1. RuLa2Ba4SbO12 [C2/m, monoclinic]: r2SCAN shifted to the HSE06 gap direct-transition absorption onset at α = 1 × 10⁴ cm⁻¹ 3.11 eV, calculated absorption onset relative to the band gap 0.26 eV, direct-transition absorption onset at α = 10 × 10⁴ cm⁻¹ 3.16 eV, α_dir(589 nm) 0.00 per μm, ideal PCE at 0.5 μm absorber thickness (direct transitions only) 2.5 %
2. HoRbSe2 [R-3m, rhombohedral]: r2SCAN+rVV10 shifted to the HSE06 gap (remark: 4f levels left out) direct-transition absorption onset at α = 1 × 10⁴ cm⁻¹ 3.60 eV, calculated absorption onset relative to the band gap 0.89 eV, direct-transition absorption onset at α = 10 × 10⁴ cm⁻¹ 3.66 eV, α_dir(589 nm) 0.00 per μm, ideal PCE at 0.5 μm absorber thickness (direct transitions only) 0.6 %
3. PuCo2CsBr8 [R-3, rhombohedral]: r2SCAN+U+rVV10 shifted to the HSE06 gap direct-transition absorption onset at α = 1 × 10⁴ cm⁻¹ 3.77 eV, calculated absorption onset relative to the band gap 0.71 eV, direct-transition absorption onset at α = 10 × 10⁴ cm⁻¹ 4.99 eV, α_dir(589 nm) 0.00 per μm, ideal PCE at 0.5 μm absorber thickness (direct transitions only) 0.3 %
4. LuO(OH) [P21/m]: r2SCAN shifted to the HSE06 gap direct-transition absorption onset at α = 1 × 10⁴ cm⁻¹ 6.03 eV, calculated absorption onset relative to the band gap 0.44 eV, direct-transition absorption onset at α = 10 × 10⁴ cm⁻¹ 6.69 eV, α_dir(589 nm) 0.00 per μm, ideal PCE at 0.5 μm absorber thickness (direct transitions only) 0.0 %